{"formula": "spinel CuFeCr4S8", "xc": "r2SCAN meta-GGA", "mean CLTE (1000 K) [ppm/°C]": 9.3, "mean CLTE (1300 K) [ppm/°C]": 9.3}
{"formula": "Ga7AlP8", "sg": "F-43m, #216", "xc": "r2SCAN meta-GGA", "mean CLTE (100 K) [ppm/°C]": 1.3, "mean CLTE (200 K) [ppm/°C]": 3.9, "mean CLTE (300 K) [ppm/°C]": 5.1, "mean CLTE (400 K) [ppm/°C]": 5.6, "mean CLTE (500 K) [ppm/°C]": 5.9, "mean CLTE (700 K) [ppm/°C]": 6.1}